Simulation summary

With r²SCAN, we obtain for gadolinium(III) nitride in Fm-3m a volumetric heat capacity at 298 K in the harmonic approximation (r2SCAN) of 2.33 MJ/(m³·K).